{"compound": "P42/nmc Nb4O5(201) on P63/mmc TlInS2(0001)", "method": "r2SCAN+rVV10 with HSE06 band edges", "remark": "this method failed a lab check: a barrier's change between two metals on one substrate", "Schottky barrier height for holes [eV]": 0.96}
{"compound": "In3Ir on amorphous Al2O3", "method": "r2SCAN with HSE06 band edges", "remark": "a learned potential made the glass; doubtful", "Schottky barrier height for holes [eV]": 4.453}